Q: What does GGA-PBEsol give for Cs2Na2CdP2 (space group R-3m)?
A: The conventional cell volume (hexagonal axes, 21 atoms) is 731.9 Å³.

Q: What does PET-OMAD-S (machine-learned potential) give for Mg4Sn3GeN8 (space group P1)?
A: The unit-cell volume (16 atoms) is 214.1 Å³.

Q: What does GGA-PBE give for InAlAsSb (space group R3m)?
A: The unit cell volume (hexagonal axes, 12 atoms) is 359.0 Å³ and the volume per atom is 29.91 Å³.

Q: What does r2SCAN+rVV10 give for Ga2SeTe2 (space group R-3m) (remark: doubtful: it relaxed to a cell whose proportions differ from the given one's by over 8%)?
A: The cell volume (hexagonal axes, 15 atoms) is 382.8 Å³.

Task: estimate the PET-OMAD-S+D3(BJ) (machine-learned potential) result for BaK2S2 (space group P-3m1).
Answer: cell volume V (Z = 1) 150.9 Å³

Q: What does GGA-PBEsol give for Pd2CuAu (space group P4/mmm)?
A: The volume of the conventional unit cell (4 atoms) is 57.40 Å³ and the volume per atom is 14.35 Å³.

Task: estimate the GGA-PBEsol result for Ga4NPAs2 (space group Pmm2).
Answer: unit cell volume 150.0 Å³ and number of formula units Z 1

Q: What does r2SCAN+U+rVV10 give for alpha-copper(II) metavanadate?
A: The cell volume V (Z = 1) is 96.39 Å³ and the volume per atom is 10.71 Å³.

Task: estimate the HSE result for Sn (space group R-3m).
Answer: volume of the conventional unit cell (hexagonal axes, 9 atoms) 243.7 Å³

Task: estimate the r2SCAN+rVV10 result for Si2As11 (space group P2/m).
Answer: unit cell volume (Z = 4) 1226 Å³ and volume per atom 23.58 Å³

Q: What does GGA-PBEsol give for Pd3PtSn4 (space group Pm)?
A: The volume of the unit cell is 152.3 Å³ and the number of atoms in the cell is 8.

Task: estimate the MACE-MPA-0 (machine-learned potential) result for LaRh2InSb (space group I4mm).
Answer: volume of the conventional unit cell 226.1 Å³, number of formula units Z 2 and volume per atom 22.61 Å³

Task: estimate the r2SCAN+rVV10 result for In2CrTe6 (space group P-3m1).
Answer: unit-cell volume (9 atoms) 260.6 Å³

Q: What does r2SCAN+rVV10 give for PN3H6F2 (space group R32)?
A: The unit-cell volume (hexagonal axes) is 324.0 Å³, the number of atoms in the cell is 36 and the volume per atom is 9.000 Å³.

Q: What does r2SCAN+rVV10 give for BiPtTe (space group Pmn21)?
A: The unit cell volume is 156.3 Å³ and the number of atoms in the cell is 6.

Q: What does GGA-PBEsol give for RhCu5 (space group Amm2)?
A: The conventional cell volume is 143.4 Å³ and the number of atoms in the cell is 12.

Q: What does r²SCAN give for La4Co2Sn5 (space group C2/m)?
A: The unit cell volume (Z = 2) is 585.2 Å³ and the volume per atom is 26.60 Å³.

Task: estimate the r²SCAN result for triuranium disilicide (space group P4/mbm).
Answer: cell volume V (Z = 2) 218.9 Å³ and volume per atom 21.89 Å³

Task: estimate the GGA-PBEsol result for Hf4IrAu (space group P4/mmm).
Answer: cell volume 114.6 Å³ and number of atoms in the cell 6

Q: What does r²SCAN give for FeCo7 (space group Fm-3m)?
A: The volume of the unit cell is 350.7 Å³, the number of atoms in the cell is 32 and the volume per atom is 10.96 Å³.

Task: estimate the HSE06+D3 result for dicopper sulfide (space group P63/mmc).
Answer: volume of the unit cell 85.20 Å³ and number of atoms in the cell 6

Q: What does GGA-PBE give for LuMgO(BO3) (space group C2/m)?
A: The volume of the conventional unit cell is 315.0 Å³ and the number of formula units Z is 4.

Q: What does SevenNet-l3i5 (machine-learned potential) give for TaNb2CO2 (space group Cm)?
A: The unit cell volume is 132.2 Å³, the number of atoms in the cell is 12 and the volume per atom is 11.02 Å³.

Task: estimate the r²SCAN result for Eu6Mg7H26 (space group C2/m).
Answer: volume of the conventional unit cell (Z = 2) 884.5 Å³